Simulation summary

With r2SCAN, we obtain for Ce7Ir3 (P63mc) a distance between the nearest cerium and iridium atoms of 2.84 Å. Calculations on Er3Au3Sb4 (I-43d) with r2SCAN yield a distance between the nearest gold and antimony atoms of 2.77 Å and a distance between the nearest erbium and gold atoms of 3.01 Å.